r²SCAN run on Mg3Cd3S5Se in Pm, neutral Cd vacancy (next to 3 S and 1 Se), 24-atom cell, from the pure elements finished: ΔEf = 4.4 eV
r²SCAN run on InIr₃Sc₄ in P4/mmm finished: imaginary part of the dielectric constant due to interband transitions at 3 eV = 10, imaginary part of the dielectric constant due to interband transitions at 5 eV = 15